r2SCAN gives orthorhombic Ca-Mg-La compound CaMgLa2 (Pmm2) a DOS within ~0.2 eV of EF of 1.184 states/eV per atom, a mean magnitude of the group velocity on the Fermi surface of 3.022 10⁵ m/s, a directionally averaged bare plasma frequency of 3.561 eV and a direction-averaged ρλ of 15.38 10⁻¹⁶ Ω m².